{"formula": "CuCd2Sn3O6", "sg": "P4mm, #99", "xc": "rev-vdW-DF2", "unit-cell volume (Z = 1) [Å³]": 199.8}
{"formula": "Hf2Ti3Rh", "sg": "R-3m, #166", "xc": "DFT-r2SCAN", "unit-cell volume (hexagonal axes) [Å³]": 322.9, "number of formula units Z": 3}
{"formula": "Ti4Cu2AlPt3", "sg": "Amm2, #38", "xc": "PET-OMat-S (machine-learned potential)", "unit-cell volume [Å³]": 298.6, "number of atoms in the cell": 20}
{"formula": "Si", "sg": "Ia-3, #206", "xc": "SCC-DFTB (tight binding)", "unit-cell volume (16 atoms) [Å³]": 296.3, "volume per atom [Å³]": 18.52}
{"formula": "Cu4AlSi", "sg": "P3m1, #156", "xc": "DFT-r2SCAN", "unit-cell volume (6 atoms) [Å³]": 72.36, "volume per atom [Å³]": 12.06}
{"formula": "K2Mg2AsP", "sg": "P4mm, #99", "xc": "r2SCAN+rVV10", "unit-cell volume [Å³]": 152.7, "number of atoms in the cell": 6, "volume per atom [Å³]": 25.45}
{"formula": "Zr4CN3", "sg": "Pmmm", "xc": "TM", "unit-cell volume (Z = 1) [Å³]": 97.94}
{"formula": "Ti2S3", "sg": "Immm, #71", "xc": "DFT-HSE06", "unit-cell volume (10 atoms) [Å³]": 169.9}
{"formula": "AlSiTe", "sg": "R-3m", "xc": "DFT-r2SCAN", "unit-cell volume (hexagonal axes, Z = 6) [Å³]": 504.4}
{"formula": "monoclinic GaTe", "sg": "C2/m", "xc": "HSEsol", "unit-cell volume [Å³]": 724.8, "number of formula units Z": 12, "volume per atom [Å³]": 30.20}
{"formula": "PdN6H12O4", "sg": "C2/m, #12", "xc": "r2SCAN+rVV10", "unit-cell volume (Z = 2) [Å³]": 394.0, "volume per atom [Å³]": 8.565}
{"formula": "fcc Ir", "sg": "Fm-3m", "xc": "optB88-vdW", "unit-cell volume [Å³]": 58.64, "number of atoms in the cell": 4}
{"formula": "MgCd2HgTe4", "sg": "Amm2, #38", "xc": "DFT-PBE", "unit-cell volume [Å³]": 574.7, "number of formula units Z": 2, "volume per atom [Å³]": 35.92}
{"formula": "CdZn2SeTe2", "sg": "P3m1, #156", "xc": "TPSSh", "unit-cell volume [Å³]": 172.8, "number of formula units Z": 1}
{"formula": "Nb2RuIr3", "sg": "Cmmm", "xc": "DFT-r2SCAN", "unit-cell volume (12 atoms) [Å³]": 181.7}
{"formula": "Hg6SeSTe4", "sg": "C222, #21", "xc": "Stillinger-Weber (force field)", "unit-cell volume [Å³]": 748.3, "number of formula units Z": 2}
{"formula": "A-type Y2O3", "xc": "SevenNet-0 (machine-learned potential)", "unit-cell volume (Z = 1) [Å³]": 69.57}
{"formula": "MgFeTe2", "sg": "P-3m1, #164", "xc": "DFT-r2SCAN", "unit-cell volume [Å³]": 98.24, "number of formula units Z": 1, "volume per atom [Å³]": 24.56}
{"formula": "monoclinic As2Te3", "xc": "HSE06+D3", "unit-cell volume (Z = 4) [Å³]": 570.7}
{"formula": "Mg7PtMo16O32", "sg": "Fmm2, #42", "xc": "r2SCAN+U", "unit-cell volume (Z = 4) [Å³]": 2733}
{"formula": "Ni7Cu", "sg": "Fm-3m, #225", "xc": "DFT-r2SCAN", "unit-cell volume [Å³]": 339.2, "number of atoms in the cell": 32}
{"formula": "Sn3GeO8", "sg": "Cmmm, #65", "xc": "r2SCAN+D3(BJ)", "unit-cell volume [Å³]": 270.7, "number of formula units Z": 2}
{"formula": "CsCuO2", "sg": "Cmcm, #63", "xc": "DFT-r2SCAN", "unit-cell volume (16 atoms) [Å³]": 350.7, "volume per atom [Å³]": 21.92}
{"formula": "BaSiBr", "sg": "I-4, #82", "xc": "DFT-r2SCAN", "unit-cell volume [Å³]": 928.6, "number of atoms in the cell": 24, "volume per atom [Å³]": 38.69}
{"formula": "Li2CoO2", "sg": "P4_2/nmc, #137", "xc": "r2SCAN+U", "unit-cell volume (Z = 8) [Å³]": 389.6}
{"formula": "HfMoN2", "sg": "P-6", "xc": "PET-OMat-S (machine-learned potential)", "unit-cell volume [Å³]": 139.5, "number of atoms in the cell": 12, "volume per atom [Å³]": 11.63}
{"formula": "Ti5CN4", "sg": "R-3m", "xc": "PET-OMat-S (machine-learned potential)", "unit-cell volume (hexagonal axes) [Å³]": 292.0, "number of formula units Z": 3, "volume per atom [Å³]": 9.735}
{"formula": "Tl3BiF6", "sg": "R3, #146", "xc": "r2SCAN+rVV10", "unit-cell volume (hexagonal axes) [Å³]": 589.2, "number of formula units Z": 3}
{"formula": "Nb3Zn", "sg": "Pm-3n, #223", "xc": "DFT-PBEsol", "unit-cell volume [Å³]": 132.9, "number of formula units Z": 2}
{"formula": "Cu3TiSe4", "sg": "P-43m, #215", "xc": "DFT-r2SCAN", "unit-cell volume (Z = 1) [Å³]": 178.2}
{"formula": "LuAlF6", "sg": "P2_1/c, #14", "xc": "DFT-r2SCAN", "unit-cell volume (Z = 2) [Å³]": 230.2, "volume per atom [Å³]": 14.39}
{"formula": "rock-salt InN", "xc": "DFT-PBEsol", "unit-cell volume [Å³]": 99.92, "number of atoms in the cell": 8, "volume per atom [Å³]": 12.49}